Computed values

| compound | symmetry | functional | result |
|---|---|---|---|
| UPS | P4/nmm | r2SCAN meta-GGA | cell volume V (Z = 2) 119.9 Å³ |
| monoclinic Zr$_{3}$PSe$_{3}$ | No. 11 | r2SCAN meta-GGA | cell volume V (14 atoms) 312.2 Å³; volume per atom 22.30 Å³ |
| MgZnS2 | F-43m | HSE06 hybrid DFT | cell volume V (64 atoms) 1367 Å³ |
| GeBi4Te7 | P-3m1 | GFN1-xTB (tight binding) | cell volume V (Z = 1) 346.6 Å³ |
| orthorhombic H$_{2}$Si$_{3}$CO$_{5}$ | No. 42 | r2SCAN+rVV10 | cell volume V (88 atoms) 1330 Å³ |
| triclinic Ca$_{8}$La$_{8}$Mn$_{7}$Fe$_{8}$HfO$_{48}$ | No. 1 | r2SCAN+U | cell volume V 918.4 Å³; number of formula units Z 1; volume per atom 11.48 Å³ |
| rhombohedral CaCdPH | No. 166 | B3PW91 | cell volume V (hexagonal axes, 24 atoms) 458.9 Å³ |
| monoclinic silver metaborate | No. 14 | r2SCAN+rVV10 | cell volume V (Z = 4) 179.4 Å³ |
| ZrAlC2 | P4/mmm | MACE-MPA-0 (machine-learned potential) | cell volume V (4 atoms) 47.71 Å³; volume per atom 11.93 Å³ |
| tetragonal Al$_{6}$Sb$_{5}$Bi | No. 115 | PET-OMAD-S (machine-learned potential) | cell volume V 355.1 Å³; number of atoms in the cell 12 |
| hexagonal Ag$_{3}$Rh | No. 194 | r2SCAN+SOC | cell volume V (Z = 2) 130.7 Å³ |
| tetragonal potassium polonide | No. 139 | PET-MAD-S 1.6 (machine-learned potential) | cell volume V (Z = 2) 288.0 Å³ |